DFT results

MoCoP (No. 62) was studied in r2SCAN, where its magnetic moment per atom equals 0.05 μB per atom.
Cu3ZnF7 (No. 160) was studied in r²SCAN+U, where its magnetic moment per atom equals 0.18 μB per atom.
TiVCu (P4/nmm) was studied in r2SCAN, where its shear elastic modulus equals 62.2 GPa, its Young's modulus (Y) equals 160 GPa, its Poisson's ratio σ equals 0.29, its ρ_calc equals 6.42 g/cm^3, its modulus of hydrostatic compression equals 127 GPa and its universal anisotropy index A^U equals 0.30.
Na3SrEu2Bi3 (No. 38) was studied in HSE06, where its calculated Eg equals 0.82 eV.
MgZn2S3 (No. 36) was studied in HSE06, where its calculated Eg equals 3.73 eV.
LaAuGe3 (No. 63) was studied in r2SCAN, where its ρλ figure of merit along the worst transport axis equals 37.8 ×10⁻¹⁶ Ω m².
An O_i center in BaGeSi3O9 (No. 188) (in the growth regime where the defect forms most readily) was studied in r²SCAN with HSE06 band edges (remark: further charges may be stable), where its formation energy with the Fermi level at midgap equals 2.87 eV.
Within r2SCAN, La5Sn3I (No. 193) is found to have a formation energy from the elements of -1.02 eV per atom.
Within r2SCAN, HfTi2Ni2Pd2As4 (No. 6) is found to have a formation energy from the elements of -0.75 eV per atom.
Within r2SCAN, FeGeOS (No. 29) is found to have an average QTAIM charge of Fe of 1.17 e, an average QTAIM charge of Ge of 1.19 e, an average QTAIM charge of O of -1.30 e and an average QTAIM charge of S of -1.06 e.
Within r2SCAN, Ba6Rh2Te (No. 162) is found to have an average QTAIM charge of Ba of 0.93 e, an average QTAIM charge of Rh of -2.01 e and an average QTAIM charge of Te of -1.57 e.
Ti2NbIr (No. 40) was studied in GAM, where its calculated Eg equals 0.00 eV.
Within r²SCAN+rVV10, CuMn2InS4 (No. 121) (lattice parameters set to CuMn2InSe4 values) is found to have a highest spin magnetic moment among all atomic sites of 4.438 μB.
Within r²SCAN with HSE06 band edges, As on Ge's site in Ge7Si9 (Pm) (site 1b at 0.38 0.5 1.0, in the growth that favours it most) (remark: further charges may be stable) is found to have a defect formation energy of the +1 charge state for EF at the valence band edge of 0.04 eV and a defect formation energy of the 0 charge state for EF at the valence band edge of 1.00 eV.
Within r²SCAN+rVV10, CuP4S3Br (No. 2) is found to have a ρ_calc of 2.87 g/cm^3, a decomposition energy ΔEd (compound minus competing phases) of -1 meV atom⁻¹ and a crystal binding energy relative to isolated atoms of 3.48 eV per atom.
Within r2SCAN, RhGeTe (No. 14) is found to have a C44 of 67.4 GPa, a C55 of 64.0 GPa, a C66 of 89.2 GPa, a C15 of 7.7 GPa, a C25 of -13.9 GPa and a C35 of -25.0 GPa.
CaLaCrTiO6 (No. 7) was studied in r²SCAN+U, where its atomic volume equals 11.5 Å^3/atom.
Within r²SCAN+rVV10 shifted to the HSE06 gap, K3Np2PuSe6 (C2/m) is found to have a calculated excess of the optical onset over the energy gap of 0.10 eV, an E_onset (direct absorption, α = 10/μm) of 1.85 eV, a coefficient of direct absorption for 589 nm light of 11 per μm and a theoretical maximum power conversion efficiency of a 0.5 μm thick solar cell from direct absorption of 25.6 %.
Within r2SCAN, ScNiIr2 (No. 123) is found to have a Bader volume averaged over Sc sites of 8.8 Å3, a Bader volume averaged over Ni sites of 11.6 Å3 and a Bader volume averaged over Ir sites of 18.2 Å3.
Within HSE06, KZn(BH4)3 (No. 146) is found to have a calculated minimum direct band gap of 7.55 eV and a calculated Eg^SOC of 7.45 eV.
K2CeSi6O15 (No. 15) was studied in r²SCAN with spin–orbit coupling, where its Eg (r2SCAN+SOC) equals 2.56 eV.
Sr4As2O (No. 139) was studied in r²SCAN+rVV10, where its formation energy from the elements equals -1.88 eV per atom.
Within r²SCAN+rVV10, the Cmcm CrB(111)/F-43m GaP(110) interface is found to have a shortest distance across the interface of 1.88 Å and an interface dipole barrier of 0.74 eV.
Within r²SCAN+rVV10, Ta2CSe2 (No. 164) is found to have a calculated Eg of 0.00 eV.